First-principles data

Q: What does HSE12 give for ordered Cd₂Sn₀.₅Ge₀.₅O₄ (space group C2/m)?
A: The volume of the conventional unit cell (28 atoms) is 369.6 Å³.

Task: estimate the r²SCAN result for Ca₂Au₃InAl₂Ga₂ (space group I2₁2₁2₁).
Answer: volume of the conventional unit cell 829.8 Å³ and number of atoms in the cell 40

Q: What does r2SCAN+U+rVV10 give for LiMnTiBr₆ (space group C2)?
A: The volume of the conventional unit cell is 472.9 Å³ and the number of formula units Z is 2.

Task: estimate the PBEsol+D3 result for MgCu2S2 (space group P-3m1).
Answer: volume of the conventional unit cell (5 atoms) 73.59 Å³

Q: What does r²SCAN give for GaAl₂B₂₈ (space group P1)?
A: The volume of the conventional unit cell (62 atoms) is 489.2 Å³.

Task: estimate the vdW-DF2 result for VSe₂ (space group P6₃mc).
Answer: volume of the conventional unit cell 278.3 Å³ and number of atoms in the cell 12

Task: estimate the PET-OMat-S (machine-learned potential) result for Sr₂InTaO₆ (space group Fm-3m).
Answer: volume of the conventional unit cell (40 atoms) 563.0 Å³ and volume per atom 14.08 Å³

Task: estimate the HSE result for TiGe₂ (space group P6₂22).
Answer: volume of the conventional unit cell (Z = 3) 140.5 Å³ and volume per atom 15.61 Å³

Q: What does DFT-LDA give for Pd₃Au₃InSb (space group Pm)?
A: The volume of the conventional unit cell (8 atoms) is 134.1 Å³.

Task: estimate the PET-OMat-S (machine-learned potential) result for InGaPAs (space group Cm).
Answer: volume of the conventional unit cell 400.8 Å³ and number of formula units Z 4

Task: estimate the r2SCAN+rVV10 result for ordered CdSe₀.₂S₀.₈ (space group R3m).
Answer: volume of the conventional unit cell (hexagonal axes) 770.1 Å³, number of atoms in the cell 30 and volume per atom 25.67 Å³

Task: estimate the GGA-PBEsol result for CaBi2TiO6 (space group R3).
Answer: volume of the conventional unit cell (hexagonal axes, 30 atoms) 415.3 Å³ and volume per atom 13.84 Å³